DFT results

Formula  Symmetry  Method  Result
tetragonal TiRh5Zn4  P4/mmm  r2SCAN  n(Ti 3d) per atom summed over filled states 2.7; centre of gravity of the occupied Ti 3d states with respect to the Fermi energy -2.96 eV; n(Rh 4d) per atom summed over filled states 8.6; centre of gravity of the occupied Rh 4d states with respect to the Fermi energy -2.36 eV; n(Zn 3d) per atom summed over filled states 10; centre of gravity of the occupied Zn 3d states with respect to the Fermi energy -6.83 eV
tetragonal Ca2PtZn3Ge4  P-4m2  r2SCAN  n(Pt 5d) per atom summed over filled states 9.1; centre of gravity of the occupied Pt 5d states with respect to the Fermi energy -3.51 eV; n(Zn 3d) per atom summed over filled states 9.9; centre of gravity of the occupied Zn 3d states with respect to the Fermi energy -7.85 eV; n(Ge 4s) per atom summed over filled states 1.7; centre of gravity of the occupied Ge 4s states with respect to the Fermi energy -8.77 eV
monoclinic RbPuO4  P21/c  r2SCAN+U  n(O 2p) per atom summed over filled states 4.4; centroid of the occupied O 2p PDOS (E_VBM = 0) -2.13 eV
tetragonal Sr2PtCu3Ge4  P-4m2  r2SCAN  n(Ge 4p) per atom summed over filled states 3.3; centre of gravity of the occupied Ge 4p states with respect to the Fermi energy -3.03 eV
orthorhombic In5Ga3  Cmmm  r2SCAN  n(In 5s) per atom summed over filled states 1.3; centre of gravity of the occupied In 5s states with respect to the Fermi energy -4.49 eV; n(In 5p) per atom summed over filled states 1.7; centre of gravity of the occupied In 5p states with respect to the Fermi energy -3.69 eV; n(Ga 4s) per atom summed over filled states 1.3; centre of gravity of the occupied Ga 4s states with respect to the Fermi energy -5.13 eV
GdPaMn4Si4  P4/mmm  r2SCAN  n(Pa 5f) per atom summed over filled states 1.6; centre of gravity of the occupied Pa 5f states with respect to the Fermi energy -1.14 eV; n(Mn 3d) per atom summed over filled states 5.7; centre of gravity of the occupied Mn 3d states with respect to the Fermi energy -2.84 eV; n(Si 3p) per atom summed over filled states 3.1; centre of gravity of the occupied Si 3p states with respect to the Fermi energy -3.32 eV
rhombohedral MgAu6Zn8  R-3  r2SCAN  n(Au 5d) per atom summed over filled states 9.8; centre of gravity of the occupied Au 5d states with respect to the Fermi energy -5.13 eV; n(Zn 3d) per atom summed over filled states 10; centre of gravity of the occupied Zn 3d states with respect to the Fermi energy -7.46 eV
trigonal Zr3Te4S2  P3m1  r2SCAN+rVV10  n(Zr 4d) per atom summed over filled states 2.8; n(Te 5s) per atom summed over filled states 1.8; centre of gravity of the occupied Te 5s states with respect to the Fermi energy -11.15 eV; n(Te 5p) per atom summed over filled states 4.3; centre of gravity of the occupied Te 5p states with respect to the Fermi energy -2.68 eV; n(S 3p) per atom summed over filled states 4.6
trigonal PtAu2Sb6  P-31m  r2SCAN+rVV10  n(Sb 5p) per atom summed over filled states 3.3; centre of gravity of the occupied Sb 5p states with respect to the Fermi energy -3.57 eV
TaV2Ga2  C2/m  r2SCAN  n(Ga 4p) per atom summed over filled states 2.4; centre of gravity of the occupied Ga 4p states with respect to the Fermi energy -3.22 eV
tetragonal Cd2SbAt  I-42d  r2SCAN+rVV10  n(Cd 4d) per atom summed over filled states 10; centroid of the occupied Cd 4d PDOS (E_VBM = 0) -8.37 eV; n(Sb 5s) per atom summed over filled states 1.8; centroid of the occupied Sb 5s PDOS (E_VBM = 0) -8.57 eV; n(Sb 5p) per atom summed over filled states 4.5; centroid of the occupied Sb 5p PDOS (E_VBM = 0) -1.38 eV
orthorhombic CaLa3Cu2  Pmc21  r2SCAN  n(La 5d) per atom summed over filled states 2.6; centre of gravity of the occupied La 5d states with respect to the Fermi energy -1.33 eV; n(La 4f) per atom summed over filled states 0.1; centre of gravity of the occupied La 4f states with respect to the Fermi energy -1.18 eV; n(Cu 3d) per atom summed over filled states 9.7; centre of gravity of the occupied Cu 3d states with respect to the Fermi energy -3.12 eV
tetragonal Mn3AsN  I4/mcm  r2SCAN  n(N 2p) per atom summed over filled states 4.5; centre of gravity of the occupied N 2p states with respect to the Fermi energy -5.40 eV
YNiRuB2  I-4m2  r2SCAN  n(B 2p) per atom summed over filled states 2.5; centre of gravity of the occupied B 2p states with respect to the Fermi energy -3.65 eV
tetragonal SrGeO4H2  I-42d  r2SCAN  n(Ge 4s) per atom summed over filled states 0.6; centroid of the occupied Ge 4s PDOS (E_VBM = 0) -6.43 eV; n(Ge 4p) per atom summed over filled states 1.0; centroid of the occupied Ge 4p PDOS (E_VBM = 0) -3.27 eV; n(O 2p) per atom summed over filled states 5.1; centroid of the occupied O 2p PDOS (E_VBM = 0) -1.75 eV
YMnTeO6  C2/c  r2SCAN+U  n(Y 4d) per atom summed over filled states 1.0; centroid of the occupied Y 4d PDOS (E_VBM = 0) -4.12 eV; n(Mn 3d) per atom summed over filled states 4.9; centroid of the occupied Mn 3d PDOS (E_VBM = 0) -3.78 eV; n(Te 5s) per atom summed over filled states 0.7; centroid of the occupied Te 5s PDOS (E_VBM = 0) -10.27 eV